Calculated properties

scandium(III) selenide (Sc₂Se₃) in Fddd / a photovoltaic cell's simulation (drift-diffusion, with HSE06's gap and AMSET on r²SCAN's bands) / PCE under the lamp: 3.6 % / fill factor (FF) under the lamp: 60 % / short-circuit current density Jsc normalized to lamp irradiance: 195 mA/W / open-circuit voltage (VOC) under the lamp: 0.31 V
CdZn₄Te₅ in P2₁ / a photovoltaic cell's simulation (drift-diffusion, with HSE06's gap and AMSET on r²SCAN's bands) / PCE under the lamp: 28.1 % / fill factor (FF) under the lamp: 78 % / short-circuit current density Jsc normalized to lamp irradiance: 396 mA/W / open-circuit voltage (VOC) under the lamp: 0.91 V
Ca₈As₅Br in I4̄, light: lamp, lifetime: 1, gap: HSE06, bands: semilocal, shift: -0.47 / a photovoltaic cell's simulation (drift-diffusion from r²SCAN+rVV10 and HSE06, with an input set by hand) (remark: with an input set by hand) / PCE under the lamp: 20.87 % / open-circuit voltage (VOC) under the lamp: 0.66 V / short-circuit current density Jsc normalized to lamp irradiance: 421 mA/W / fill factor (FF) under the lamp: 75 %